r2SCAN+U gives MnZn₂O₃ (space group Cc, #9) (evaluated at temperature T = 300 K) a κ_lat (a axis) of 26 W/m·K, a b-axis lattice thermal conductivity of 26 W/m·K and a κ_lat (c axis) of 27 W/m·K.
r2SCAN+U gives LaFe3(BO3)4 (space group R32) (at 300 K) a κ_lat (a axis) of 4.1 W/m·K, a b-axis lattice thermal conductivity of 4.1 W/m·K and a κ_lat (c axis) of 4.3 W/m·K.
r2SCAN+U predicts that Cr₂NiBaO₈ (space group R-3, #148) (evaluated at temperature T = 300 K) has a κ_lat (a axis) of 3.1 W/m·K, a b-axis lattice thermal conductivity of 3.1 W/m·K and a κ_lat (c axis) of 1.9 W/m·K.
DFT (r2SCAN) predicts that Sn₂Ga₂Ca₃SiO₁₂ (space group I4₁/acd, #142) (evaluated at temperature T = 600 K) has a κ_L of 3.3 W/m·K, a k_L (no isotope scattering) of 3.3 W/m·K, a lattice thermal conductivity at a grain size of 100 nm of 2.6 W/m·K, a phonon thermal diffusivity D_ph of 1.1 mm²/s, a ρc_v of 3.12 MJ/(m³ K) and a heat-capacity-weighted anharmonic linewidth-to-frequency ratio in percent of 2.8.